Computed values

## Ba3In2(PO4)4 [P21/c]
r2SCAN meta-GGA results
per-atom electron population of the occupied Ba(5p) states: 5.9
Ba 5p-band center vs. VBM (occupied states): -10.33 eV
per-atom electron population of the occupied In(5s) states: 0.5
In 5s-band center vs. VBM (occupied states): -6.17 eV
per-atom electron population of the occupied In(5p) states: 0.8
In 5p-band center vs. VBM (occupied states): -4.62 eV

## Sr2Pd4GeBi3 [No. 115]
r2SCAN meta-GGA results
ΔH_f: -0.61 eV atom⁻¹